Simulation summary

Q: What does r2SCAN meta-GGA give for Ca2IrCu3Ga4 [P-4m2, No. 115]?
A: The imaginary part of the interband dielectric function at 0.5 eV is 67, the imaginary part of the interband dielectric function at 0.75 eV is 58, the imaginary part of the interband dielectric function at 1 eV is 50, the imaginary part of the interband dielectric function at 1.25 eV is 34, the imaginary part of the interband dielectric function at 1.5 eV is 26 and the imaginary part of the interband dielectric function at 2 eV is 13.

Task: estimate the r2SCAN meta-GGA result for Ta2Rh2GaSb [I-42d, No. 122].
Answer: longitudinal piezoelectric e constant maximised over direction 0.37 C/m2, highest longitudinal piezoelectric charge constant d 2.1 pC/N, maximum shear piezoelectric coefficient d 3.9 pC/N, absolute hydrostatic piezoelectric constant dh 0.0 pC/N, maximum g33 over all directions 9.0 mV m/N and max. coupling kt² 0.2 %

Task: estimate the r²SCAN+rVV10 result for C15H17AuBrN5 [P-1, No. 2].
Answer: shortest C–H distance 1.08 Å, shortest C–N distance 1.33 Å, shortest Au–C distance 2.01 Å and shortest H–Br distance 2.56 Å

Q: What does HSE06 hybrid DFT give for the point defect As_Te in a-TeO2 (average over sites) (remark: this method failed its lab check; a learned potential made the glass)?
A: The effective correlation energy U for charge state 0 is -1.70 eV.

Q: What does r2SCAN meta-GGA give for Co10B3Sb [Fm-3m, No. 225]?
A: The density of states at the Fermi energy including spin-orbit interaction is 0.59 per eV per atom.

Q: What does r2SCAN meta-GGA give for BaCaSi [Pnma, No. 62]?
A: The specific heat cv at 298 K is 0.349 J g⁻¹ K⁻¹.

Q: What does r2SCAN meta-GGA give for Mg2Rh3O8 [C2/m, No. 12]?
A: The atomic volume is 11.2 Å³ per atom.

Q: What does r2SCAN meta-GGA give for PdAg2Au6 [C2/m]?
A: The ρλ along the worst axis is 13.9 ×10⁻¹⁶ Ω m².

Task: estimate the HSE06 hybrid DFT result for Ga in place of Si at the interface of NiSi(212) on Si(001) (1.69×10¹⁴ per cm²) (remark: this method puts another site lower; an idealized interface; the same calculation in r2SCAN failed its lab check).
Answer: ΔφBn, doped minus clean interface 0.01 eV

Task: estimate the HSE06 hybrid DFT result for the point defect F_i in a-Ga2O3 (remark: this method failed its lab check; a learned potential made the glass).
Answer: σ of ε(0/-1) − E_VBM over sites 0.20 eV

Task: estimate the r2SCAN meta-GGA result for CaLaInGa [F-43m, No. 216].
Answer: La 5d orbital occupancy per atom 2.3, La 5d-band center vs. EF (occupied states) -2.18 eV, La 4f orbital occupancy per atom 0.2, La 4f-band center vs. EF (occupied states) -0.86 eV, In 5s orbital occupancy per atom 1.3 and In 5s-band center vs. EF (occupied states) -5.47 eV

Q: What does r²SCAN+rVV10 give for Cd3In2Br8 [C2/m, No. 12]?
A: The energy above hull (E_hull) is 47 meV atom⁻¹, the cohesive energy is 2.53 eV/atom and the D_calc is 4.67 g/cm³.